Simulation summary

r2SCAN meta-GGA predicts that glassy Ge₄₉Te₅₁ (remark: a learned potential made the glass) has an εs of 29.006.

AMSET without the carriers' screening of phonons (r²SCAN's bands fitted to HSE06's, with spin-orbit coupling) predicts that the strontium lanthanum selenide SrLa₂Se₄ in #122 has a μn at 600 K from AMSET of 9 cm2/V·s, a maximum n-type power factor at 600 K (AMSET) of 10.7 μW/(cm K²), a Seebeck coefficient calculated with AMSET at 600 K and an electron concentration of 10¹⁹ cm⁻³ of -370 uV/K, a maximum figure of merit zT under electron doping at 600 K using an assumed lattice thermal conductivity of 0.35, an AMSET-calculated n-type mobility at 600 K along the axis with the second-highest mobility of 7 cm2/V·s and a 1/τ_POP (electrons, pure crystal, 600 K) of 248.6 per ps.

r²SCAN+rVV10 with HSE06 band edges predicts that the point defect V_Al in silver indium aluminum selenide Ag₂InAlSe₄ in #82 (at the defect's most favorable μ limit) (remark: further charges may be stable) has a formation energy ΔEf with the Fermi level at the center of the bandgap of 1.90 eV.

r²SCAN+rVV10 predicts that Fr2HgPo2 in C2/m has a distance to the convex hull of 24 meV atom⁻¹, a density of 6.87 g/cm³ and an E_form (SOC) of -0.688 eV atom⁻¹.

r²SCAN+U predicts that the potassium sodium molybdenum fluoride K₂NaMoF₆ in #225 has a Vzz(K) of 0.00 ×10²¹ V/m², a Vzz(Na) of 0.00 ×10²¹ V/m², a Vzz(Mo) of 0.00 ×10²¹ V/m², a Vzz(F) of 6.31 ×10²¹ V/m² and a ηQ(F) of 0.00.

optB88-vdW predicts that the barium oxide BaO₂ in #71 has a min. optical phonon freq. at Γ (imag. as negative) of 139.2 cm⁻¹.

r²SCAN+rVV10 gives the Ir₂Si(001)/GeF₂(100) interface a shortest distance across the interface of 1.67 Å and an interface dipole potential of 0.09 eV.

r²SCAN+U predicts that Be₃Mn₄Si₃O₁₂Te in #218 has a mean Be Bader volume of 1.4 Å³, a mean Mn Bader volume of 12.9 Å³, a mean Si Bader volume of 2.8 Å³, a mean O Bader volume of 15.7 Å³ and a mean Te Bader volume of 47.5 Å³.

r²SCAN+rVV10 predicts that Fm-3m Pt(111) on Pmc21 AlGaN2(110) [wurtzite (10-10)], fit 2 (remark: this method failed a lab check: work of separation) has a work per unit area to separate the interface into two free surfaces of 2.56 J/m^2.

vdW-DF3-opt2 predicts that La2Cu4P3 in I-4m2 has a formation energy from the elements of -0.70 eV atom⁻¹.

r²SCAN shifted to the HSE06 gap predicts that AcRuO₄Br in #12 has a calculated excess of the optical onset over the energy gap of 0.29 eV, a direct optical absorption onset E_onset at 10 μm⁻¹ of 2.52 eV, an absorption coefficient at 589 nm from direct transitions of 0.00 per μm and a theoretical maximum power conversion efficiency of a 0.5 μm thick solar cell from direct absorption of 12.7 %.

r2SCAN meta-GGA gives CaB₂TeO₆ in #148 a B 2p electron count per atom (filled states) of 1.0, an occupied B 2p band center relative to the valence band maximum of -5.44 eV, a Te 5s electron count per atom (filled states) of 1.8, an occupied Te 5s band center relative to the valence band maximum of -8.85 eV, a Te 5p electron count per atom (filled states) of 1.7 and an occupied Te 5p band center relative to the valence band maximum of -6.30 eV.

r²SCAN+rVV10 gives the V₃Si(110)/BAsO₄(100) interface (remark: this method failed a lab check: work of separation) a work per unit area to separate the interface into two free surfaces of 3.75 J/m^2.

r2SCAN meta-GGA predicts that the lanthanum platinum germanide LaPtGe in #187 has a Vzz(La) of -7.97 ×10²¹ V/m², a ηQ(La) of 0.00, an unsigned quadrupole coupling constant (QCC) of La of 39.7 MHz, a frequency of the uppermost La NQR line of 8.51 MHz and a ηQ(Ge) of 0.00.

r²SCAN+rVV10 predicts that the strontium copper manganese telluride SrCuMnTe₃ in #63 has an electronic density of states at the Fermi level N(EF) of 0.43 per eV per atom.

HSE06 hybrid DFT gives the barium americium oxide Ba₃Am₂O₇ in #139 a calculated minimum direct band gap of 1.84 eV.

r2SCAN meta-GGA gives Ba₂Si₃O₈ in #4 (+0.75% (001) biaxial strain) an electron effective mass m* of 0.47 m_e.

HSE06 hybrid DFT gives ScAlTiO5 in Pnma a net magnetic moment μ of 0.00 μB per atom.

r²SCAN + SOC gives C₈H₆O₄ in #2 a spin splitting of the valence band of 0.00 meV, a VB spin-splitting coefficient α of 0.00 eV Å, a spin-orbit-induced spin splitting in the conduction band of 0.00 meV and a CB spin-splitting coefficient α of 0.00 eV Å.

HSE06 + SOC gives the Hg₀.₂₅Zn₀.₄₃₇₅Mg₀.₃₁₂₅S₀.₀₆₂₅Se₀.₅₆₂₅Te₀.₃₇₅–Zn₀.₁₂₅Cd₀.₂₅Mg₀.₆₂₅Se heterointerface on a (110) Cd₀.₁₂₅Mg₀.₈₇₅Se substrate a CBM of Zn₀.₁₂₅Cd₀.₂₅Mg₀.₆₂₅Se relative to Hg₀.₂₅Zn₀.₄₃₇₅Mg₀.₃₁₂₅S₀.₀₆₂₅Se₀.₅₆₂₅Te₀.₃₇₅ of 0.390 eV, a VBM of Hg₀.₂₅Zn₀.₄₃₇₅Mg₀.₃₁₂₅S₀.₀₆₂₅Se₀.₅₆₂₅Te₀.₃₇₅ relative to Zn₀.₁₂₅Cd₀.₂₅Mg₀.₆₂₅Se of 0.928 eV, a calculated bandgap of Hg₀.₂₅Zn₀.₄₃₇₅Mg₀.₃₁₂₅S₀.₀₆₂₅Se₀.₅₆₂₅Te₀.₃₇₅ of 1.358 eV and a calculated bandgap of Zn₀.₁₂₅Cd₀.₂₅Mg₀.₆₂₅Se of 2.675 eV.

r2SCAN meta-GGA predicts that the cobalt manganese vanadium oxide CoMn₂VO₆ in #146 has a maximum spin magnetic moment on a single atom of 3.988 μB.

r²SCAN + SOC predicts that p-type conduction in strontium calcium selenide Sr₃CaSe₄ in #65 has a thermopower at 300 K for a doping level of 1e+18 cm⁻³ of 500 uV/K, a thermopower at 300 K for a doping level of 1e+19 cm⁻³ of 304 uV/K, a thermopower at 300 K for a doping level of 1e+20 cm⁻³ of 129 uV/K and a thermopower at 300 K for a doping level of 1e+21 cm⁻³ of 40 uV/K.

r2SCAN meta-GGA gives NbVPd2 in P4/mmm an electronic density of states at the Fermi level N(EF) of 0.73 per eV per atom.

r²SCAN + SOC predicts that K₂Li₂TeSe in #99 has a r2SCAN Eg w/ SOC of 2.86 eV.